Calculated properties

Pt2CuIn (P4/mmm) was studied in r²SCAN, where its frequency of the lowest Γ-point optical mode (negative values denote imaginary frequencies) equals 96.44 cm⁻¹. InCuAu₂ (P-6m2) was studied in PET-OMAD-S (machine-learned potential), where its frequency of the lowest Γ-point optical mode (negative values denote imaginary frequencies) equals 48.26 cm⁻¹. Within PBEsol, AlGa₂PAs₂ (I-4m2) is found to have a frequency of the lowest Γ-point optical mode (negative values denote imaginary frequencies) of 80.30 cm⁻¹, a mean κ_lat (T = 300 K) of 35.50 W/(m K), a lattice contribution to the thermal conductivity normal to the c axis at 300 K of 39.62 W/(m K) and a κl,avg (300 K, no isotope scattering) of 36.30 W/(m K). T2-MgAl2C2 (P-3m1) (-3% uniaxial strain along [11-20]) was studied in PBEsol, where its frequency of the lowest Γ-point optical mode (negative values denote imaginary frequencies) equals 205.9 cm⁻¹, its mean κ_lat (T = 300 K) equals 17.91 W/(m K), its lattice contribution to the thermal conductivity normal to the c axis at 300 K equals 20.27 W/(m K), its lattice contribution to the c-axis thermal conductivity at 300 K equals 13.20 W/(m K) and its κl,avg (300 K, no isotope scattering) equals 18.39 W/(m K). Within EAM (force field), Ag₂CuCo (Fm-3m) is found to have a frequency of the lowest Γ-point optical mode (negative values denote imaginary frequencies) of 145.0 cm⁻¹. Within PET-MAD-S 1.6 (machine-learned potential), RuZr₂Si (P6₃/mmc) is found to have a frequency of the lowest Γ-point optical mode (negative values denote imaginary frequencies) of 70.70 cm⁻¹. HfTi3Al2C2 (P3m1) was studied in PET-OMat-S (machine-learned potential), where its frequency of the lowest Γ-point optical mode (negative values denote imaginary frequencies) equals 74.84 cm⁻¹. Within r²SCAN, perovskite KVF3 (Pm-3m) (remark: not the ground state) is found to have a frequency of the lowest Γ-point optical mode (negative values denote imaginary frequencies) of 107.4 cm⁻¹. L12 Ga₃Sc (biaxial ε∥ = -2.25%, (111) plane) was studied in r²SCAN, where its frequency of the lowest Γ-point optical mode (negative values denote imaginary frequencies) equals 125.1 cm⁻¹. WS₃ (Pm-3m) (biaxial ε∥ = +1.5%, (001) plane) was studied in GFN1-xTB (tight binding), where its frequency of the lowest Γ-point optical mode (negative values denote imaginary frequencies) equals -38.24 cm⁻¹. Within r²SCAN, TaW₂ (P-3m1) is found to have a frequency of the lowest Γ-point optical mode (negative values denote imaginary frequencies) of 152.9 cm⁻¹, a phonon-limited in-plane resistivity ρab at 300 K of 4.332 μΩ cm, a c-axis electron-phonon resistivity at 300 K of 4.380 μΩ cm, an e-ph coupling constant of 0.191 and a 300 K electron mean free path of 22.39 nm. An ultrathin sheet of NbSSe was studied in PET-OMat-S (machine-learned potential), where its frequency of the lowest Γ-point optical mode (negative values denote imaginary frequencies) equals 155.3 cm⁻¹. MoHfN₂ (P-6m2) was studied in PBEsol, where its frequency of the lowest Γ-point optical mode (negative values denote imaginary frequencies) equals 154.7 cm⁻¹. SnAuLu (F-43m) was studied in LDA, where its frequency of the lowest Γ-point optical mode (negative values denote imaginary frequencies) equals 137.2 cm⁻¹. Pb2SnRuO6 (P4/mmm) was studied in SevenNet-0 (machine-learned potential), where its frequency of the lowest Γ-point optical mode (negative values denote imaginary frequencies) equals -124.5 cm⁻¹. alpha-Li₂O was studied in PBEsol, where its frequency of the lowest Γ-point optical mode (negative values denote imaginary frequencies) equals 450.6 cm⁻¹, its mean κ_lat (T = 300 K) equals 21.29 W/(m K) and its κl,avg (300 K, no isotope scattering) equals 22.01 W/(m K).